{"compound": "SmPO4", "space_group": "P21/c, monoclinic", "method": "r²SCAN0", "unit cell volume (Z = 4) [Å³]": 281.3, "volume per atom [Å³]": 11.72}
{"compound": "Tl3NbSe4", "space_group": "I-43m, cubic", "method": "DFT (PBE)", "unit cell volume [Å³]": 519.8, "number of atoms in the cell": 16, "volume per atom [Å³]": 32.49}
{"compound": "NiNb3S6", "space_group": "P6322, hexagonal", "method": "r2SCAN meta-GGA", "unit cell volume [Å³]": 348.8, "number of atoms in the cell": 20, "volume per atom [Å³]": 17.44}
{"compound": "ScPtGe", "space_group": "Pnma, orthorhombic", "method": "PET-OMat-S (machine-learned potential)", "unit cell volume [Å³]": 212.6, "number of formula units Z": 4}
{"compound": "Ta", "space_group": "Im-3m, cubic", "method": "DFT (PBEsol)", "unit cell volume [Å³]": 35.35, "number of atoms in the cell": 2, "volume per atom [Å³]": 17.68}
{"compound": "Zr2IClBr4", "space_group": "Pm, monoclinic", "method": "r²SCAN+D3(BJ)", "unit cell volume [Å³]": 258.5, "number of formula units Z": 1}
{"compound": "CaAg2", "space_group": "Imma, orthorhombic", "method": "DFT-LDA", "unit cell volume (Z = 4) [Å³]": 257.7}
{"compound": "Be3PoBr4", "space_group": "P1, triclinic", "method": "r²SCAN+rVV10", "unit cell volume (Z = 1) [Å³]": 198.0}
{"compound": "Ba4Fe3ZrO12", "space_group": "Im-3, cubic", "method": "DFT (PBE)", "unit cell volume [Å³]": 534.4, "number of atoms in the cell": 40, "volume per atom [Å³]": 13.36}
{"compound": "Rb3Cu8S6", "space_group": "C2/m, monoclinic", "method": "DFT (PBE)", "unit cell volume (Z = 2) [Å³]": 674.2}
{"compound": "Nb4AsP3", "space_group": "Cm, monoclinic", "method": "r²SCAN+SOC", "unit cell volume (16 atoms) [Å³]": 261.8, "volume per atom [Å³]": 16.36}
{"compound": "SnGePb6", "space_group": "P-42m, tetragonal", "method": "PET-MAD-S 1.6 (machine-learned potential)", "unit cell volume (8 atoms) [Å³]": 305.4, "volume per atom [Å³]": 38.18}